Compound  Symmetry  System  Method  Remark  Result
CsLi2F3  Immm  -  DFT (PBEsol)  -  minimum optical phonon frequency ω_min at the Γ point (imaginary modes negative) 100.8 cm-1
Sc2Rh4Au2B  #139  -  DFT (PBEsol)  -  elastic tensor component C33 297.1 GPa; elastic tensor component C44 63.50 GPa; Poisson's ratio (Voigt–Reuss–Hill average) 0.332; longitudinal wave velocity of the polycrystalline aggregate 5.093 km s⁻¹; aggregate shear-wave velocity VS 2.552 km s⁻¹; θD from elastic constants 348.8 K
VP2O7  P21  -  r2SCAN+U and HSE06  -  elastic tensor component C11 185 GPa; elastic tensor component C12 50.7 GPa; elastic tensor component C13 48.6 GPa; elastic tensor component C22 111 GPa; elastic tensor component C23 74.0 GPa; elastic tensor component C33 109 GPa
ScPtZn11  #12  -  DFT (r2SCAN)  -  elastic shear modulus 45.3 GPa; E 119 GPa; Poisson's ratio (μ) 0.31; mass density 8.23 g/cm³; inverse volume compressibility 107 GPa; universal anisotropic index 0.40
In2GeSe  #122  -  r2SCAN+rVV10  -  elastic shear modulus 22 GPa; E 57 GPa
YCuGa  #62  -  DFT (r2SCAN)  -  heat of formation -0.58 eV/atom
La6CoZnIn2  R-3  -  DFT (r2SCAN)  -  Vzz at the In nucleus 5.70 ×10²¹ V/m²; asymmetry parameter η of the In EFG tensor 0.00; magnitude of the In quadrupole coupling constant 106 MHz; max. NQR freq. (In) 17.7 MHz
EuY2S4  Pnma  -  DFT (r2SCAN)  -  V/N 24.3 A^3/atom
A15 Mo3Si  Pm-3n  Ag substituting for Mo, 1 in 24  DFT (PBEsol)  doubtful: the average over energy may be far from the value at the Fermi level itself, and can even change the other way  mean density of states in a window of roughly ±0.4 eV centred on EF 0.520 states/eV per atom
ScCu8Ga3  #156  -  DFT (r2SCAN)  -  D(EF) 0.23 per eV per atom
Sr4Pd2Ga3  #12  -  DFT (r2SCAN)  -  elastic tensor component C44 18.8 GPa; elastic tensor component C55 18.1 GPa; elastic tensor component C66 25.7 GPa; elastic tensor component C15 -2.1 GPa; elastic tensor component C25 -4.5 GPa; elastic tensor component C35 7.0 GPa
Cs2LaYSe4  P2/m  -  r2SCAN+rVV10  -  dNN(Y–Se) 2.90 angstrom; dNN(La–Se) 3.01 angstrom; dNN(Cs–Se) 3.55 angstrom